First-principles data

crystal & space group & functional & result \\
\hline
Y$_4$IrSn$_3$ & Pmm2 & r2SCAN & second-order elastic constant C$_{44}$ 29.5 GPa; second-order elastic constant C$_{55}$ 28.3 GPa; second-order elastic constant C$_{66}$ 66.0 GPa \\
V$_5$MoFe$_2$ & I4/mmm & r2SCAN & second-order elastic constant C$_{11}$ 320 GPa; second-order elastic constant C$_{12}$ 59.8 GPa; second-order elastic constant C$_{13}$ 72.0 GPa; second-order elastic constant C$_{33}$ 300 GPa; second-order elastic constant C$_{44}$ 65.9 GPa; second-order elastic constant C$_{66}$ 64.6 GPa \\
Na5NbO5 & C2/c & r2SCAN & second-order elastic constant C$_{11}$ 129 GPa; second-order elastic constant C$_{12}$ 43.8 GPa; second-order elastic constant C$_{13}$ 26.2 GPa; second-order elastic constant C$_{22}$ 76.8 GPa; second-order elastic constant C$_{23}$ 52.9 GPa; second-order elastic constant C$_{33}$ 103 GPa \\
PdGeS & Pca2$_1$ & r2SCAN & second-order elastic constant C$_{44}$ 48.8 GPa; second-order elastic constant C$_{55}$ 52.8 GPa; second-order elastic constant C$_{66}$ 50.5 GPa \\
Zn$_4$CoO$_5$ & P3m1 & r²SCAN+U & second-order elastic constant C$_{11}$ 207 GPa; second-order elastic constant C$_{12}$ 128 GPa; second-order elastic constant C$_{13}$ 113 GPa; second-order elastic constant C$_{33}$ 218 GPa; second-order elastic constant C$_{44}$ 36.1 GPa; second-order elastic constant C$_{14}$ -0.9 GPa \\
Pb$_4$Zr$_3$TiO$_{12}$ (PZT 75/25) & Pm & r2SCAN & second-order elastic constant C$_{44}$ 54.4 GPa; second-order elastic constant C$_{55}$ 69.0 GPa; second-order elastic constant C$_{66}$ 59.6 GPa; second-order elastic constant C$_{15}$ 15.3 GPa; second-order elastic constant C$_{25}$ 10.3 GPa; second-order elastic constant C$_{35}$ 16.2 GPa \\
TaRhGa & P6$_3$/mmc & r2SCAN & second-order elastic constant C$_{11}$ 340 GPa; second-order elastic constant C$_{12}$ 181 GPa; second-order elastic constant C$_{13}$ 140 GPa; second-order elastic constant C$_{33}$ 315 GPa; second-order elastic constant C$_{44}$ 29.0 GPa \\
Zr7O8N4 & P1 & r2SCAN & second-order elastic constant C$_{45}$ -11.6 GPa; second-order elastic constant C$_{46}$ -3.6 GPa; second-order elastic constant C$_{56}$ 2.0 GPa \\
SnSO$_4$ (tin(II) sulfate) & P2$_1$/c & r2SCAN & second-order elastic constant C$_{11}$ 77.0 GPa; second-order elastic constant C$_{12}$ 11.1 GPa; second-order elastic constant C$_{13}$ 24.9 GPa; second-order elastic constant C$_{22}$ 22.7 GPa; second-order elastic constant C$_{23}$ -5.5 GPa; second-order elastic constant C$_{33}$ 40.6 GPa \\
Dy$_2$Pd$_2$Cd & P4/mbm & r2SCAN & second-order elastic constant C$_{11}$ 125 GPa; second-order elastic constant C$_{12}$ 74.8 GPa; second-order elastic constant C$_{13}$ 74.1 GPa; second-order elastic constant C$_{33}$ 118 GPa; second-order elastic constant C$_{44}$ 37.1 GPa; second-order elastic constant C$_{66}$ 39.5 GPa \\
C$_{10}$H$_{10}$Li$_2$O$_8$S$_2$ & P2$_1$/c & r²SCAN+rVV10 & second-order elastic constant C$_{11}$ 70.9 GPa; second-order elastic constant C$_{12}$ 14.7 GPa; second-order elastic constant C$_{13}$ 12.3 GPa; second-order elastic constant C$_{22}$ 42.3 GPa; second-order elastic constant C$_{23}$ 17.4 GPa; second-order elastic constant C$_{33}$ 40.4 GPa \\
inverse weberite ZnFeF$_5$·2H$_2$O & - & r²SCAN+U & second-order elastic constant C$_{44}$ 37.4 GPa; second-order elastic constant C$_{55}$ 28.6 GPa; second-order elastic constant C$_{66}$ 34.2 GPa \\
AgAlTeSe & I2$_1$2$_1$2$_1$ & r²SCAN+rVV10 & second-order elastic constant C$_{11}$ 67.7 GPa; second-order elastic constant C$_{12}$ 44.9 GPa; second-order elastic constant C$_{13}$ 45.9 GPa; second-order elastic constant C$_{22}$ 72.4 GPa; second-order elastic constant C$_{23}$ 47.8 GPa; second-order elastic constant C$_{33}$ 62.9 GPa \\
Sr$_5$Mg$_4$In & P4/mmm & r2SCAN & second-order elastic constant C$_{11}$ 31.3 GPa; second-order elastic constant C$_{12}$ 17.6 GPa; second-order elastic constant C$_{13}$ 18.2 GPa; second-order elastic constant C$_{33}$ 30.4 GPa; second-order elastic constant C$_{44}$ 23.8 GPa; second-order elastic constant C$_{66}$ 21.5 GPa \\
PtTl$_{2}$Cl$_{6}$ & No. 225 & r²SCAN+rVV10 & second-order elastic constant C$_{11}$ 36.1 GPa; second-order elastic constant C$_{12}$ 19.1 GPa; second-order elastic constant C$_{44}$ 15.1 GPa \\
CuZrTiS4 & Imma & r2SCAN & second-order elastic constant C$_{44}$ 34.9 GPa; second-order elastic constant C$_{55}$ 43.9 GPa; second-order elastic constant C$_{66}$ 33.0 GPa \\